First-principles data

Compound & Space group & Method & Remark & Result \\
\hline
PtSrBa & Pnma, orthorhombic & r2SCAN & - & net moment 0.00 μB per formula unit \\
Y$_{2}$CBr$_{2}$ & P3m1, trigonal & r2SCAN+rVV10 & - & magnetic moment 0.00 μB/formula unit \\
cesium dihydrogen phosphate (CsH$_{2}$PO$_{4}$) & Fdd2, orthorhombic & r2SCAN+rVV10 & - & net moment 0.00 μB/formula unit \\
FeCsTe$_{2}$ & C2/c, monoclinic & MS2 & - & net moment 0.00 μB/formula unit \\
SnCo$_{4}$Fe$_{3}$ & P4/mmm, tetragonal & r2SCAN & - & net moment 15.78 μB/formula unit \\
TaLi$_{4}$H$_{9}$ & R3, rhombohedral & r2SCAN & - & magnetic moment 0.00 μB/formula unit \\
NiAgCo$_{2}$ & P4/mmm, tetragonal & PBEsol & another spin order may be lower & total magnetic moment 3.99 μB per formula unit \\
Ac$_{3}$TlK$_{2}$Se$_{6}$ & I4$_{1}$/amd, tetragonal & r2SCAN+rVV10 & - & total magnetic moment per formula unit 0.00 μB \\
AlNi$_{6}$Ta & P6$_{3}$/mmc, hexagonal & r2SCAN & - & magnetic moment 0.00 μB per formula unit \\
Cu$_{2}$Sr$_{4}$O$_{7}$ & Cmmm, orthorhombic & r2SCAN+U & - & magnetic moment per formula unit 0.00 μB \\
cubic PrNd$_{6}$Se$_{8}$ & Fm$\bar{3}$m & r2SCAN+rVV10 & 4f moments left out & total spin moment per formula unit 0.00 μB \\
MnCu4In & P63mc & r2SCAN & - & total spin moment 4.39 μB per formula unit \\
Re$_{3}$W$_{4}$CN$_{2}$ & P3m1, trigonal & r2SCAN & - & magnetic moment per formula unit 0.00 μB \\
Ca$_{3}$Li$_{2}$S$_{4}$ & P6$_{3}$mc, hexagonal & r2SCAN & - & net moment 0.00 μB/formula unit \\
CsNaAg2Te2 & P-3m1 & r2SCAN+rVV10 & - & magnetic moment 0.00 μB per formula unit \\
CsAlCl3 & R-3m & r2SCAN & - & total spin moment per formula unit 0.00 μB \\
MnCr$_{2}$NbO$_{8}$ & Cm, monoclinic & HSE03 & another spin order may be lower & net moment 8.00 μB per formula unit \\
Zr$_{2}$ScSe & Cmcm, orthorhombic & r2SCAN & - & net magnetic moment 0.00 μB/formula unit \\
Sn$_{3}$Fe & Cmce, orthorhombic & r2SCAN & - & net moment per formula unit 2.25 μB \\
Pt$_{3}$PdK$_{2}$O$_{6}$ & R$\bar{3}$m, rhombohedral & r2SCAN+rVV10 & - & net magnetic moment 0.00 μB per formula unit \\
Be$_{5}$Si$_{3}$P$_{6}$Te$_{2}$ & I$\bar{4}$3m, cubic & HSE06 & - & net magnetic moment per formula unit 0.00 μB \\
CoCa$_{2}$Te$_{3}$O$_{9}$ & P$\bar{1}$, triclinic & r2SCAN & - & magnetic moment 0.00 μB/formula unit \\
NiCu$_{2}$AgS$_{4}$ & I$\bar{4}$2m, tetragonal & r2SCAN & the magnetic order is undecided & magnetic moment per formula unit 0.00 μB \\
Nb$_{5}$Ba$_{6}$S$_{17}$ & P1, triclinic & r2SCAN & - & net moment 0.00 μB/formula unit \\
InAg$_{4}$Mn$_{3}$ & I4/mmm, tetragonal & r2SCAN & not the ground state & net magnetic moment 12.34 μB/formula unit \\
Zn$_{3}$Nb$_{3}$N & Fd$\bar{3}$m, cubic & r2SCAN+rVV10 & - & net moment 0.00 μB per formula unit \\
Y$_{3}$PS$_{3}$ & I4$_{1}$32, cubic & r2SCAN & - & net magnetic moment 0.00 μB per formula unit \\
MnLiP & P4$_{2}$22, tetragonal & r2SCAN & - & magnetic moment 0.00 μB per formula unit \\
TiRbCs$_{2}$Cl$_{6}$ & C2/m, monoclinic & r2SCAN+U+rVV10 & - & total magnetic moment 1.0 μB/formula unit \\
Mn$_{2}$Pt$_{5}$NiLa$_{4}$Si$_{8}$ & Fmm2, orthorhombic & N12 & another spin order may be lower & total magnetic moment 5.17 μB/formula unit \\
Sb$_{4}$Te$_{2}$S & R$\bar{3}$m, rhombohedral & r2SCAN+D4 & - & net magnetic moment 0.00 μB per formula unit \\
copper metavanadate (CuV$_{2}$O$_{6}$) & P$\bar{1}$, triclinic & HSEsol & the magnetic order is undecided & magnetic moment 1.00 μB per formula unit \\